Computed values

[DFT (PBEsol)] delafossite LaCuO2 [R-3m], at 4 GPa: wavenumber of the lowest-lying optical phonon at the Brillouin zone centre (negative if imaginary) = 114.7 cm^-1
[DFT (PBE)] Si₆C₅Ge [No. 8], under biaxial strain of +1.2% in the (001) plane: DOS within ~0.4 eV of EF = 0.078 states/eV per atom, energy relative to the unstrained structure = 3.742 meV atom⁻¹, mean in-plane stress σ∥ (positive = tensile) = 4.625 GPa